First-principles data

## Cs2Li3GaO4 (Ibam)
r2SCAN results
√⟨u²⟩ per Cartesian component for Cs at 298 K: 0.146 Å
√⟨u²⟩ per Cartesian component for Li at 298 K: 0.113 Å
√⟨u²⟩ per Cartesian component for Ga at 298 K: 0.085 Å
√⟨u²⟩ per Cartesian component for O at 298 K: 0.102 Å